DFT results

Compound	Space group	Theory	Remark	Result	measured
K<sub>2</sub>SiAs<sub>2</sub>	No. 72	r²SCAN+rVV10	-	mass density 2.94 g/cm^3; decomposition energy ΔE<sub>d</sub> (compound minus competing phases) -87 meV per atom; atomisation energy per atom 3.14 eV per atom	-
GdBrF2	P21/m	r²SCAN	-	mass density 6.43 g/cm^3; decomposition energy ΔE<sub>d</sub> (compound minus competing phases) 24 meV per atom; atomisation energy per atom 5.41 eV per atom	-
NdAlBi<sub>2</sub>	No. 191	r²SCAN+rVV10	-	mass density 8.53 g/cm^3; decomposition energy ΔE<sub>d</sub> (compound minus competing phases) 53 meV per atom; density of states at the Fermi level 0.25 per eV per atom	-
Y3SbSe2	Immm	r²SCAN	-	mass density 5.83 g/cm^3; decomposition energy ΔE<sub>d</sub> (compound minus competing phases) 8 meV per atom; atomisation energy per atom 5.13 eV per atom; density of states at the Fermi level 0.42 per eV per atom	-
amorphous Hf-Zr-Ti-O (cation ratio Hf:Zr:Ti = 76:14:10)	-	r²SCAN+rVV10	a learned potential made the glass	ρ 8.345 g/cm^3; Young's modulus of elasticity 137.659 GPa; mean cationic coordination number ⟨CN⟩ 6.317; mean bond length 2.096 Å; formation energy E<sub>f</sub> -3.670 eV per atom	-
LaPtSb	F-43m	r²SCAN	-	mass density 9.47 g/cm^3; decomposition energy ΔE<sub>d</sub> (compound minus competing phases) 43 meV per atom; atomisation energy per atom 5.35 eV per atom	-
WO<sub>2</sub>	No. 62	r²SCAN+U	-	mass density 9.07 g/cm^3	WO2 (MoO2 type, monoclinic, P21/c): density 10.82 g/cm³ (X-ray)
FeTaO<sub>4</sub>	No. 109	r²SCAN+U	-	mass density 7.47 g/cm^3; decomposition energy ΔE<sub>d</sub> (compound minus competing phases) 19 meV per atom	-
Sr<sub>9</sub>Ho<sub>2</sub>Bi<sub>2</sub>Se<sub>9</sub>	No. 12	r²SCAN	-	mass density 5.48 g/cm^3	-
delafossite AgAlO<sub>2</sub>	No. 166	r²SCAN+rVV10	-	mass density 6.35 g/cm^3; decomposition energy ΔE<sub>d</sub> (compound minus competing phases) -59 meV per atom; atomisation energy per atom 5.38 eV per atom	-
SiTeSe	No. 14	r²SCAN+rVV10	-	mass density 4.23 g/cm^3; decomposition energy ΔE<sub>d</sub> (compound minus competing phases) -1 meV per atom; atomisation energy per atom 3.64 eV per atom	-
InSb	P42/mnm	r²SCAN+rVV10	-	mass density 5.36 g/cm^3; decomposition energy ΔE<sub>d</sub> (compound minus competing phases) 79 meV per atom; atomisation energy per atom 2.84 eV per atom	InSb (F-43m): density 5.775 g/cm³ (298 K), cohesive energy 128.5 kcal/mol
Cs<sub>2</sub>K<sub>4</sub>Co<sub>2</sub>O<sub>5</sub>	No. 136	r²SCAN+rVV10	-	mass density 3.90 g/cm^3; decomposition energy ΔE<sub>d</sub> (compound minus competing phases) -9 meV per atom; atomisation energy per atom 3.66 eV per atom	-
ZrSe<sub>4</sub>	No. 2	r²SCAN+rVV10	-	mass density 5.45 g/cm^3; decomposition energy ΔE<sub>d</sub> (compound minus competing phases) 20 meV per atom; atomisation energy per atom 4.33 eV per atom	-
amorphous Si–Sb–Te (21 at.% Si, 15 at.% Sb and 64 at.% Te)	-	r²SCAN+rVV10	a learned potential made the glass	ρ 4.920 g/cm^3; Young's modulus of elasticity 18.2 GPa; average CN 2.64; mean bond length 2.661 Å; formation energy E<sub>f</sub> 0.0130 eV per atom	-
Pb9TiO11	P4	r²SCAN+rVV10	-	mass density 9.11 g/cm^3; decomposition energy ΔE<sub>d</sub> (compound minus competing phases) 64 meV per atom; atomisation energy per atom 4.58 eV per atom	-